{"formula": "Au₄Bi₄Cu", "sg": "I4̄2m", "xc": "HSE06", "average DOS within approximately ±0.2 eV of the Fermi level [states/eV per atom]": 0.405}